Calculated properties

According to r²SCAN with spin–orbit coupling, SiSe2 (Cmc21) has a r²SCAN bandgap including SOC of 1.33 eV. Measurements on SiSe2 (phase not stated) find a band gap of 2.4 eV.

According to r²SCAN+SOC, tetragonal AlFe2Si (P4/mmm) has a near-Fermi-level density of states (DOS, window half-width ≈ 0.2 eV) of 0.837 states/eV per atom.

At the r²SCAN level, tetragonal VTi2Hf (P4/mmm) shows a theoretical E_gap of 0.0 eV.

According to HSE06, the (110) surface plane of orthorhombic Tl2S2Te (Cmc2_1) (17.8 Å thick film) has a theoretical direct gap Eg,dir of 1.493 eV.

At the HSE06 level, orthorhombic Lu7GdO12 (I2_12_12_1) shows a theoretical E_gap of 5.2 eV.

At the r²SCAN level, monoclinic Ga2La2Si (C2/m) shows an occupation n_4p per Ga atom of 2.1, a barycentre of the filled part of the Ga 4p band referenced to the Fermi energy of -2.26 eV, an occupation n_3p per Si atom of 2.8 and a barycentre of the filled part of the Si 3p band referenced to the Fermi energy of -2.95 eV.

At the r²SCAN level, MgTiTeO6 (P-31c) (at 600 K) shows a phonon frequency below which 50% of the heat is carried of 75 cm⁻¹ and a phonon frequency below which 90% of the heat is carried of 235 cm⁻¹.

According to r²SCAN, tetragonal InPt6Cr (P4/mmm) has a mean atomic volume of 16 Å³/atom.

According to HSE06, trigonal LaSr2F7 (P3m1) has an electronic contribution to the dielectric constant of 2.33, a refraction index of 1.53, a birefringence Δn of 0.018, a sub-gap reflectivity R of 0.044 and an electronic polarizability of 10.9 Å³ per formula unit.

At the r²SCANh level, cubic Yb (Fm-3m) shows a Debye characteristic temperature of 123 K. In experiments on Yb (phase not stated), the Debye temperature is 118 K (low-temperature limit).

According to r²SCAN+rVV10, rhombohedral K3SbSe3S (R3c) has a hull distance of 1 meV/atom, a cohesion energy of 3.13 eV per atom, a mass density of 3.43 g/cc and a ΔEf with SOC of -1.037 eV per atom.

According to PBEsol, RbKO (R-3m) has a mean atomic volume of 23 Å³/atom.

At the SCAN+rVV10 level, orthorhombic AgCd3Ta6 (Amm2) shows a near-Fermi-level density of states (DOS, window half-width ≈ 0.2 eV) of 0.472 states/eV per atom.

According to r²SCAN+rVV10, I4/mmm NbPd3(001) grown on Cmcm AgCuS(010) has a minimum distance across the interface d_min of 2.38 Å and a dipole potential step across the interface of 0.15 eV.

According to r²SCAN+rVV10, rhombohedral AlCuP2Se6 (R3) has an average QTAIM charge of Cu of 0.43 e, an average QTAIM charge of Al of 2.18 e, an average QTAIM charge of P of 0.39 e and an average QTAIM charge of Se of -0.56 e.

According to r²SCAN, hexagonal Sn6Mn6Hf (P6/mmm) has a theoretical E_gap of 0.0 eV.

At the r²SCAN level, cubic CsXeF7 (P2_13) shows an elastic modulus c11 of 25.2 GPa, an elastic modulus c12 of 11.6 GPa and an elastic modulus c44 of 7.2 GPa.

At the r²SCAN with HSE06 band edges level, interstitial aluminum in chalcopyrite AlGaAs2 (I-42d) (remark: further charges may be stable) shows a no. of unpaired electrons for defect charge +3 of 0.00, a no. of unpaired electrons for defect charge +2 of 1 and a no. of unpaired electrons for defect charge +1 of 0.00.

According to r²SCAN+U, monoclinic NpLiClF4 (C2/m) has an occupation n_2p per F atom of 5.5 and a F 2p-band center vs. VBM (occupied states) of -3.65 eV.

At the r²SCAN level, monoclinic Ba8Ge2P (C2/m) shows an elastic modulus c46 of -0.2 GPa.

At the r²SCAN level, ScIn2CrS6 (R3) shows a Pugh's ductility index (B/G) of 2.21, a P-wave velocity VP of 5.79 km s⁻¹, a transverse wave speed cT of 3.08 km s⁻¹, a vm of 3.44 km s⁻¹, a Debye characteristic temperature of 373 K and a minimum phonon thermal conductivity of 0.88 W m⁻¹ K⁻¹.

According to r²SCAN+U, rhombohedral SrMoB2O6 (R-3) has a mean atomic spin moment of molybdenum including its induced spin density of 2 μB.

At the r²SCAN+rVV10 level, monoclinic GeSiB5 (Cm) shows a theoretical minimum vertical gap between the valence and conduction bands of 2.08 eV.

According to r²SCAN, rhombohedral Al2CuSr (R3m) has a density of states at the Fermi level of 0.38 per eV per atom.

At the LDA level, rhombohedral PbCs2S2O8 (R-3m) shows a conduction-band effective mass of 1.16 m0.

At the r²SCAN level, non-crystalline SiO2-P2O5 (molar ratio 84.4:15.6) (remark: a learned potential made the glass) shows a static dielectric constant of 4.23.

According to r²SCAN+U shifted to the HSE06 gap, trigonal Cr2FeKO8 (P-3) has a direct absorption onset at α = 1 μm⁻¹ of 3.47 eV, a theoretical absorption onset relative to the band gap of 0.20 eV, a direct absorption onset at α = 10 μm⁻¹ of 3.61 eV, an α_dir(589 nm) of 0.00 per μm and a limiting efficiency of a 0.5-micrometre-thick solar cell based on the direct absorption spectrum of 1.6 %.

At the MACE-MPA-0 (machine-learned potential) level, tetragonal Zr2Pr2O5S2 (I4/mmm) shows a lowest Γ-point phonon frequency excluding acoustic modes (imaginary reported as negative) of 47.40 cm⁻¹.

At the HSE06 level, orthorhombic HgCuSCl (Pmma) shows a theoretical minimum vertical gap between the valence and conduction bands of 2.16 eV, a theoretical band gap in the presence of spin-orbit coupling of 2.06 eV and a theoretical Eg^dir (with SOC) of 2.16 eV. When HgCuSCl (orthorhombic) is measured, the band gap is 1.52 eV (298 K).

At the r²SCAN level, the (11-1) surface of petedunnite (CaZnSi2O6) (C2/c) (ending in CaO over SiO, from the bulk band edges) shows a surface IP of 6.3 eV.

At the r²SCAN level, tetragonal InFe2CuSe4 (I-42m) shows an average QTAIM charge of Cu of 0.43 e, an average QTAIM charge of Fe of 0.94 e, an average QTAIM charge of In of 1.09 e and an average QTAIM charge of Se of -0.85 e.

According to r²SCAN, tetragonal VNi2AgSe4 (P-42m) has a main component Vzz of the EFG tensor at V of 2.94 ×10²¹ V/m², an asymmetry parameter η of the V EFG tensor of 0.00, a magnitude of e²qQ/h at the V site of 3.70 MHz, a highest NQR transition frequency for V of 0.793 MHz, a main component Vzz of the EFG tensor at Se of -9.34 ×10²¹ V/m² and an asymmetry parameter η of the Se EFG tensor of 0.74.